First-principles data

Task: estimate the r2SCAN+rVV10 result for the Mössbauer signal from 155Gd nuclei in CsGdZnSe3 (Cmcm).
Answer: δ(Gd) relative to the SmPd3 source 0.51 mm/s, gadolinium nuclear quadrupole coupling e²Qq 2.53 mm/s, EFG tensor eigenvalue Vzz for Gd 5.75 ×10²¹ V/m² and electric field gradient asymmetry η at the gadolinium nucleus 0.27

Task: estimate the DFT-r2SCAN result for Ti4WGa3 (I4/mmm).
Answer: plasma frequency ωp 2.42 eV, rms Fermi velocity ⟨v_F²⟩^(1/2) 2.44 ×10⁵ m/s, product of electrical resistivity ρ and carrier mean free path λ 21.5 ×10⁻¹⁶ Ω m², lowest free-carrier plasma energy 2.28 eV, ħω_p (max) 2.49 eV and figure of merit ρλ along the optimal transport axis 20.1 ×10⁻¹⁶ Ω m²

Q: What does DFT-r2SCAN give for Mg3V2O8 (Cmce) ((001) biaxial strain, ε = -0.5%)?
A: The lowest zone-center optical phonon frequency (negative if imaginary) is 143.6 cm^-1, the mean clamped-ion dielectric constant is 3.566 and the polarization-averaged long-wavelength refractive index is 1.888.

Task: estimate the r2SCAN + spin-orbit coupling result for V2CoRhGe2 (Pm).
Answer: VB spin splitting 0.00 meV and conduction band spin-splitting energy 0.00 meV